We ran PET-OMat-S (machine-learned potential) on CaAg6Ge2 (P4/mmm) and found that its unit-cell volume is 177.2 Å³ and its number of formula units Z is 1.
When Co2NiAl (P4/mmm) is calculated with PET-OMat-S (machine-learned potential), the unit-cell volume (Z = 1) is 45.51 Å³.
When SrGaAlS4 (P4/nbm) is calculated with MACE-MPA-0 (machine-learned potential), the unit-cell volume (Z = 2) is 342.1 Å³.
We ran r²SCAN on Ta4NbRh (Cmmm) and found that its unit-cell volume is 205.6 Å³, its number of formula units Z is 2 and its volume per atom is 17.13 Å³.
When ZrTiAs2Se2 (C2/m) is calculated with PET-OMAD-S (machine-learned potential), the unit-cell volume is 449.7 Å³, the number of formula units Z is 4 and the volume per atom is 18.74 Å³.
When InGa2Al3N6 (P3m1) is calculated with PET-OMat-S (machine-learned potential), the unit-cell volume is 142.2 Å³ and the number of formula units Z is 1.
When MgSbO2Cl (P21/m) is calculated with HSE06+D3, the unit-cell volume is 154.8 Å³ and the number of formula units Z is 2.
We ran MS1 on Cr12PdRh3 (Fm-3) and found that its unit-cell volume (64 atoms) is 769.6 Å³.
When Y15C19 (P4/mnc) is calculated with r²SCAN, the unit-cell volume (68 atoms) is 1035 Å³ and the volume per atom is 15.22 Å³.
We ran PET-OMat-S (machine-learned potential) on MgHgGeSe4 (C2) and found that its unit-cell volume is 386.2 Å³, its number of formula units Z is 2 and its volume per atom is 27.58 Å³.
We ran r²SCAN on MnPd4 (I4/m) and found that its unit-cell volume (10 atoms) is 149.0 Å³.
We ran GAM on Mo2RuCu (Cmmm) and found that its unit-cell volume (8 atoms) is 115.0 Å³.